Calculated properties

1. calcite-type AlBO3 (R-3c), at 600 K: DFT (r2SCAN) median MFP of heat-carrying phonons 13 nm, median group velocity vg of the heat carriers 5.7 km/s, median phonon scattering time for heat-carrying modes 2.3 ps
2. Mn2Ti3O8 (C2/m), temp. 300 K: r²SCAN+U median MFP of heat-carrying phonons 22 nm, median group velocity vg of the heat carriers 4.1 km/s, median phonon scattering time for heat-carrying modes 4.6 ps
3. Al2(CN2)3 (R-3c), temp. 600 K: DFT (r2SCAN) median MFP of heat-carrying phonons 10 nm, median group velocity vg of the heat carriers 4.2 km/s, median phonon scattering time for heat-carrying modes 2.0 ps
4. RbMgBO3 (P2_13), temp. 600 K: DFT (r2SCAN) median MFP of heat-carrying phonons 10 nm, median group velocity vg of the heat carriers 2.5 km/s, median phonon scattering time for heat-carrying modes 3.1 ps
5. BaVSi2O7 (Cmcm), at 600 K: r²SCAN+U median MFP of heat-carrying phonons 14 nm, median group velocity vg of the heat carriers 3.2 km/s, median phonon scattering time for heat-carrying modes 4.9 ps
6. defect antifluorite Li6CoO4, temp. 300 K: r²SCAN+U median MFP of heat-carrying phonons 25 nm, median group velocity vg of the heat carriers 4.2 km/s, median phonon scattering time for heat-carrying modes 4.6 ps
7. gold difluoride (AuF2) (Immm), temp. 300 K: r²SCAN+rVV10 median MFP of heat-carrying phonons 20 nm, median group velocity vg of the heat carriers 3.3 km/s, median phonon scattering time for heat-carrying modes 6.8 ps
8. ZrFeRhAl (F-43m), temp. 300 K: DFT (r2SCAN) median MFP of heat-carrying phonons 53 nm, median group velocity vg of the heat carriers 3.2 km/s, median phonon scattering time for heat-carrying modes 15 ps
9. Er3BeCrS7 (P6_3), temp. 300 K: DFT (r2SCAN) median MFP of heat-carrying phonons 28 nm, median group velocity vg of the heat carriers 2.4 km/s, median phonon scattering time for heat-carrying modes 10 ps
10. MnSn2O6 (P4_2/mnm), temp. 600 K: r²SCAN+U median MFP of heat-carrying phonons 42 nm, median group velocity vg of the heat carriers 3.8 km/s, median phonon scattering time for heat-carrying modes 9.4 ps
11. B2 ruthenium monosilicide, temp. 300 K: DFT (r2SCAN) median MFP of heat-carrying phonons 16 nm, median group velocity vg of the heat carriers 3.7 km/s, median phonon scattering time for heat-carrying modes 4.9 ps
12. Cs2UO2Se2 (C2/m), temp. 600 K: r²SCAN+rVV10 median MFP of heat-carrying phonons 6.6 nm, median group velocity vg of the heat carriers 1.4 km/s, median phonon scattering time for heat-carrying modes 4.4 ps